| Compound | Space group | Method | Result |
|---|---|---|---|
| C4H9NO4Se | No. 7 | rVV10 | volume of the conventional unit cell (Z = 2) 372.8 Å³ |
| Sc2IrAg | No. 123 | rMS-RPBEl | unit cell volume 72.71 Å³; number of formula units Z 1 |
| Sc5CN4 | No. 87 | r²SCAN | cell volume 233.0 Å³; number of formula units Z 2 |
| dolomite-type BaTi(BO3)2 | No. 148 | r²SCAN | unit-cell volume (hexagonal axes) 361.2 Å³; number of formula units Z 3 |
| Sc8Rh4Co2NiPd | P2/m | PET-OMat-S (machine-learned potential) | cell volume V (Z = 1) 265.4 Å³; volume per atom 16.59 Å³ |
| FePt2Ni | No. 123 | PBE | unit-cell volume (4 atoms) 54.76 Å³ |
| ordered Al0.5Ga0.5Sb | No. 115 | LDA | unit cell volume (4 atoms) 112.3 Å³ |
| HgPbS | P3m1 | PBEsol | unit cell volume 80.17 Å³; number of formula units Z 1; volume per atom 26.72 Å³ |